Calculated properties

monoclinic PrNb3O9 in P2_1/c, #14 was studied in r2SCAN shifted to the HSE06 gap, where its refractive index at long wavelengths equals 2.21, its electronic permittivity equals 4.87, its refractive index at 589 nm equals 2.28, its birefringence at long wavelengths equals 0.068, its birefringence at 589 nm equals 0.075 and its Abbe number equals 24.